crystal  space group  system  functional  remark  result
Cs₂NaLiSe₂  P4̄m2, #115  -  PET-MAD-S 1.6 (machine-learned potential)  -  elastic tensor component C44 8.98 GPa; Poisson's ratio (Hill) 0.276; longitudinal sound speed in the polycrystalline material 2.946 km s⁻¹; polycrystalline transverse sound velocity 1.639 km s⁻¹; elastic-constant Debye temperature T_D 172.4 K
TaAuZn₄  P6/mmm, #191  -  SevenNet-0 (machine-learned potential)  -  elastic tensor component C44 14.75 GPa; Poisson's ratio (Hill) 0.413; longitudinal sound speed in the polycrystalline material 3.950 km s⁻¹; polycrystalline transverse sound velocity 1.519 km s⁻¹; elastic-constant Debye temperature T_D 205.6 K
Mg₂Cd₃S₄Te  I4̄m2, #119  -  PET-OMat-S (machine-learned potential)  -  elastic tensor component C44 18.35 GPa; Poisson's ratio (Hill) 0.355
Ta3Mo3C4  P4mm  -  PET-OMat-S (machine-learned potential)  -  elastic tensor component C44 73.07 GPa; Poisson's ratio (Hill) 0.320; longitudinal sound speed in the polycrystalline material 5.950 km s⁻¹; polycrystalline transverse sound velocity 3.061 km s⁻¹; elastic-constant Debye temperature T_D 442.0 K
CsGeSbBr₆  P312, #149  -  MACE-MPA-0 (machine-learned potential)  -  elastic tensor component C44 3.93 GPa; Poisson's ratio (Hill) 0.330; longitudinal sound speed in the polycrystalline material 2.192 km s⁻¹; polycrystalline transverse sound velocity 1.104 km s⁻¹; elastic-constant Debye temperature T_D 104.7 K
VNb₂Mn₃  I4/mmm, #139  -  MACE-MPA-0 (machine-learned potential)  -  elastic tensor component C44 58.47 GPa; Poisson's ratio (Hill) 0.354; longitudinal sound speed in the polycrystalline material 6.477 km s⁻¹; polycrystalline transverse sound velocity 3.082 km s⁻¹; elastic-constant Debye temperature T_D 431.6 K
Sc₆TaO₁₂  R3̄, #148  -  SevenNet-l3i5 (machine-learned potential)  -  elastic tensor component C44 61.49 GPa; Poisson's ratio (Hill) 0.334; longitudinal sound speed in the polycrystalline material 6.717 km s⁻¹; polycrystalline transverse sound velocity 3.354 km s⁻¹; elastic-constant Debye temperature T_D 493.3 K
LaRhCo₂  R3̄m, #166  -  SevenNet-0 (machine-learned potential)  -  elastic tensor component C44 15.99 GPa; Poisson's ratio (Hill) 0.376
InAl4P3As2  R3m  -  PET-OMAD-S+D3(BJ) (machine-learned potential)  -  elastic tensor component C44 31.20 GPa; Poisson's ratio (Hill) 0.299; Vickers hardness H_V from an empirical formula 5.451 GPa; longitudinal sound speed in the polycrystalline material 5.953 km s⁻¹; polycrystalline transverse sound velocity 3.188 km s⁻¹; elastic-constant Debye temperature T_D 379.7 K
Nb₅WCo₄  P4/mmm, #123  -  PET-OMat-S (machine-learned potential)  doubtful: it relaxed to a cell whose proportions differ from the given one's by over 8%  elastic tensor component C44 55.70 GPa; Poisson's ratio (Hill) 0.366; longitudinal sound speed in the polycrystalline material 5.055 km s⁻¹; polycrystalline transverse sound velocity 2.327 km s⁻¹; elastic-constant Debye temperature T_D 314.5 K
AmBi  R3̄m, #166  -  DFT (PBEsol)  -  elastic tensor component C44 42.58 GPa; maximum zone-centre phonon frequency ω_max of the modelled cell 107.5 cm^-1; maximum atom-resolved spin moment 6.326 μB; Poisson's ratio (Hill) 0.314; longitudinal sound speed in the polycrystalline material 2.502 km s⁻¹; polycrystalline transverse sound velocity 1.303 km s⁻¹
Sc₂ZrZn  P4/mmm, #123  -  PET-MAD-S 1.6 (machine-learned potential)  -  elastic tensor component C44 51.73 GPa; Poisson's ratio (Hill) 0.274; longitudinal sound speed in the polycrystalline material 4.839 km s⁻¹; polycrystalline transverse sound velocity 2.702 km s⁻¹; elastic-constant Debye temperature T_D 322.4 K
InAl₄AsSb₄  I4̄, #82  at 1 GPa  PET-OMat-S (machine-learned potential)  -  elastic tensor component C44 35.65 GPa; Poisson's ratio (Hill) 0.285; longitudinal sound speed in the polycrystalline material 4.487 km s⁻¹; polycrystalline transverse sound velocity 2.462 km s⁻¹; elastic-constant Debye temperature T_D 265.3 K
Pb2SbI  R-3m  -  PET-OMAD-S (machine-learned potential)  -  elastic tensor component C44 23.71 GPa; Poisson's ratio (Hill) 0.325; longitudinal sound speed in the polycrystalline material 2.534 km s⁻¹; polycrystalline transverse sound velocity 1.289 km s⁻¹; elastic-constant Debye temperature T_D 132.0 K
CdGeS2  P4/mmm  -  PET-OMat-S (machine-learned potential)  -  elastic tensor component C44 27.06 GPa; Poisson's ratio (Hill) 0.276; longitudinal sound speed in the polycrystalline material 4.756 km s⁻¹; polycrystalline transverse sound velocity 2.644 km s⁻¹; elastic-constant Debye temperature T_D 320.3 K
La₂PtSe  P4/mmm, #123  -  MACE-MPA-0 (machine-learned potential)  -  elastic tensor component C44 18.66 GPa; Poisson's ratio (Hill) 0.333; longitudinal sound speed in the polycrystalline material 3.480 km s⁻¹; polycrystalline transverse sound velocity 1.741 km s⁻¹; elastic-constant Debye temperature T_D 190.9 K
InGa₄AlN₆  P3m1, #156  -  PET-OMAD-S (machine-learned potential)  -  elastic tensor component C44 76.08 GPa; Poisson's ratio (Hill) 0.274; Vickers hardness H_V from an empirical formula 13.62 GPa; longitudinal sound speed in the polycrystalline material 7.027 km s⁻¹; polycrystalline transverse sound velocity 3.918 km s⁻¹; elastic-constant Debye temperature T_D 569.1 K
BeCd₂Hg₃Te₆  P3m1, #156  -  PET-MAD-S 1.6+D3(BJ) (machine-learned potential)  -  elastic tensor component C44 10.36 GPa; Poisson's ratio (Hill) 0.363; longitudinal sound speed in the polycrystalline material 2.973 km s⁻¹; polycrystalline transverse sound velocity 1.377 km s⁻¹; elastic-constant Debye temperature T_D 144.6 K
KSbSe₂  P4/mbm, #127  -  SevenNet-0 (machine-learned potential)  -  elastic tensor component C44 1.44 GPa; Poisson's ratio (Hill) 0.360
Pb4GeTe5  R-3m  -  PET-OMat-S (machine-learned potential)  -  elastic tensor component C44 32.98 GPa; Poisson's ratio (Hill) 0.279; longitudinal sound speed in the polycrystalline material 2.922 km s⁻¹; polycrystalline transverse sound velocity 1.619 km s⁻¹; elastic-constant Debye temperature T_D 166.2 K